## BeZnSeTe (space group P3m1, No. 156), +1.5% biaxial strain in the (0001) plane, other dimensions held
LDA results
energy relative to the unstrained cell: 4.246 meV/atom
mean in-plane stress, positive in tension: 2.308 GPa